Computed values

| Formula | Space group | Functional | Remark | WMoSn–WReSn mixing energy (I4/mmm endmembers as reference) [meV per atom] |
|---|---|---|---|---|
| Sn₂MoReW₂ | Cmcm, #63 | HSE06 | doubtful: it includes the strain energy of another functional's geometry | -12.05 |